At the MACE-MPA-0 (machine-learned potential) level, LaSi3 (Pm-3m) shows a unit cell volume (Z = 1) of 80.19 Å³. According to PET-MAD-S 1.6 (machine-learned potential), In2AlAs3 (P3m1) has a cell volume V (6 atoms) of 159.0 Å³. According to PBE, Ge2Si (I4/mmm, No. 139) has a cell volume V (6 atoms) of 112.5 Å³. According to PBEsol, BaRhSi (P213, No. 198) has a cell volume (Z = 4) of 283.6 Å³. According to r²SCAN+SOC, NaHfS2 (R-3m, No. 166) has a unit cell volume (hexagonal axes) of 231.9 Å³ and a number of atoms in the cell of 12. According to r²SCAN+D3(BJ), NSe (P21/c) has a cell volume (Z = 4) of 145.3 Å³. At the r2SCAN level, Pu (Fddd) shows a volume of the conventional unit cell of 138.3 Å³ and a number of atoms in the cell of 8. At the r2SCAN level, LiCaMgAlS4 (Pc, No. 7) shows a volume of the unit cell (Z = 2) of 363.8 Å³. At the PBEsol level, HfF2 (I4/mmm, No. 139) shows a cell volume V (Z = 2) of 73.20 Å³ and a volume per atom of 12.20 Å³. According to MACE-MPA-0+D3(BJ) (machine-learned potential), Na2In2OSe3 (C2, No. 5) has a cell volume V (16 atoms) of 390.3 Å³. According to r²SCAN+rVV10, SiI2 (silicon diiodide) (Pnma, No. 62) has a unit cell volume of 446.4 Å³, a number of formula units Z of 4 and a volume per atom of 37.20 Å³. At the r2SCAN level, LaGdCo2O6 (Pmn21, No. 31) shows a unit cell volume (Z = 2) of 217.2 Å³. According to PET-OMAD-S (machine-learned potential), Ge7Si (Amm2, No. 38) has a unit cell volume of 358.0 Å³ and a number of formula units Z of 2. At the rVV10 level, Li2GeO3 (lithium metagermanate) (Cmc21, No. 36) shows a volume of the unit cell (Z = 4) of 260.9 Å³. According to r2SCAN, Al (aluminum) (R-3m, No. 166) has a unit cell volume (hexagonal axes, 9 atoms) of 144.1 Å³ and a volume per atom of 16.01 Å³. At the PBEsol level, Ti2AuCuSi4 (P-4m2, No. 115) shows a volume of the conventional unit cell (Z = 1) of 113.4 Å³ and a volume per atom of 14.17 Å³. According to PET-OMat-S (machine-learned potential), Cd5Se4Te (R3m, No. 160) has a conventional cell volume (hexagonal axes, 30 atoms) of 934.1 Å³ and a volume per atom of 31.14 Å³. According to r2SCAN, Rb8Co3O8 (C2/m, No. 12) has a volume of the unit cell of 892.6 Å³ and a number of atoms in the cell of 38. According to MACE-MPA-0 (machine-learned potential), HfTiO4 (hafnium titanate) (R-3m, No. 166) has a conventional cell volume (hexagonal axes) of 182.4 Å³ and a number of atoms in the cell of 18. According to r2SCAN, CuAgSn8 (C222, No. 21) has a unit cell volume of 497.7 Å³ and a number of atoms in the cell of 20. According to r2SCAN, LiPt (Pm-3m, No. 221) has a cell volume V (Z = 1) of 24.98 Å³. According to r2SCAN, CdZn5STe3Se2 (Cm) has a conventional cell volume of 622.1 Å³, a number of formula units Z of 2 and a volume per atom of 25.92 Å³. At the r²SCAN+rVV10 level, MgZrO3 (magnesium zirconate) (R3c, No. 161) shows a conventional cell volume (hexagonal axes, 30 atoms) of 342.0 Å³. According to PBEsol, cubic lead zirconate has a unit-cell volume of 71.01 Å³, a number of atoms in the cell of 5 and a volume per atom of 14.20 Å³. At the HSE06 level, KCuF6 (R-3, No. 148) (remark: doubtful: two programs disagree under PBEsol) shows a conventional cell volume (hexagonal axes) of 355.5 Å³ and a number of formula units Z of 3. At the PET-OMat-S (machine-learned potential) level, Cr2AlC (chromium aluminum carbide) (R-3m, No. 166) shows a conventional cell volume (hexagonal axes) of 134.8 Å³ and a number of atoms in the cell of 12. According to optB86b-vdW, CaSeO2 (P-1, No. 2) has a conventional cell volume of 199.8 Å³ and a number of formula units Z of 3. According to r²SCAN+rVV10, PdPtTe2 (R3m, No. 160) has a unit cell volume (hexagonal axes) of 273.6 Å³ and a number of formula units Z of 3. At the r²SCAN+rVV10 level, La6BiSb3As2 (C2/m, No. 12) shows a unit cell volume (24 atoms) of 797.3 Å³. According to WC, Pb2HgSnTe4 (P2/m, No. 10) has a unit cell volume of 253.3 Å³, a number of formula units Z of 1 and a volume per atom of 31.67 Å³. According to r2SCAN, Sc3Ag2In (P4/mmm, No. 123) has a volume of the unit cell (Z = 1) of 124.9 Å³. According to PET-MAD-S 1.6 (machine-learned potential), TiSnS4 (Imma) has a cell volume V (Z = 4) of 524.5 Å³ and a volume per atom of 21.85 Å³.